With r2SCAN, we obtain for Sr2Ga2Al3 (C2/m) a unit cell volume of 353.5 Å³, a number of atoms in the cell of 14 and a volume per atom of 25.25 Å³. With HSE06, we obtain for MgNi5Sn (P4/mmm) a unit cell volume of 93.18 Å³ and a number of atoms in the cell of 7. Calculations on MnCl2 (P-3m1) with LDA+U (remark: not the ground state) yield a unit cell volume of 64.34 Å³ and a number of atoms in the cell of 3. Calculations on Sb2Se3 (Pnma) with PBE+D3 yield a unit cell volume of 564.2 Å³, a number of atoms in the cell of 20 and a volume per atom of 28.21 Å³.